r2SCAN+rVV10 with HSE06 band edges predicts that Hf_Ge in Ge4Se3S in P-1 (Wyckoff 2i, x = 0.24, y = 0.62, z = 0.62, growth conditions giving the defect its lowest formation energy) (remark: further charges may be stable) has a formation energy with Fermi level at valence band top (charge +2) of 1.48 eV and a formation energy with Fermi level at valence band top (charge +1) of 2.20 eV.
r2SCAN with HSE06 band edges predicts that O_i in ZnV2O6 in Pbcn (growth conditions most conducive to defect formation) (remark: further charges may be stable) has a formation energy with Fermi level at valence band top (charge +4) of -0.36 eV, a formation energy with Fermi level at valence band top (charge +3) of 0.32 eV, a formation energy with Fermi level at valence band top (charge +2) of 0.81 eV, a formation energy with Fermi level at valence band top (charge +1) of 1.87 eV and a formation energy with Fermi level at valence band top (charge 0) of 3.45 eV.